1. GaSc3N4 (space group R-3m): SCAN computed VBM–CBM gap 0.89 eV
2. C18H32N8O6PtS4 (space group P-1): HSE06 hybrid DFT computed VBM–CBM gap 1.99 eV
3. KSeBr3 (space group No. 11): HSE06 hybrid DFT computed VBM–CBM gap 2.77 eV
4. PbCa5Se6 (space group No. 12): HSE06 hybrid DFT computed VBM–CBM gap 3.10 eV
5. PdNiK4S4 (space group No. 12), (001) plane strained biaxially by -2.4%: DD-r2SCANH computed VBM–CBM gap 2.67 eV
6. Rh4TiTa3 (space group No. 139): HSE06 hybrid DFT computed VBM–CBM gap 0.00 eV
7. ZnMgSeTe (space group No. 25): WC computed VBM–CBM gap 1.19 eV
8. Nb3Hf5 (space group No. 51): r2SCAN meta-GGA computed VBM–CBM gap 0.00 eV
9. WTiN3 (space group No. 63), non-spin-polarized: r2SCAN meta-GGA computed VBM–CBM gap 0.00 eV
10. AgHg2GaTe4 (space group I-42m), start: HSE06: GW (G₀W₀@HSE06) computed VBM–CBM gap 0.75 eV
11. VTi2HfO8 (space group No. 21), (100) plane strained biaxially by +1.6%: r2SCAN meta-GGA computed VBM–CBM gap 0.42 eV
12. AgPtRh (space group No. 10), 1/1 superlattice: HSE06 hybrid DFT computed VBM–CBM gap 0.00 eV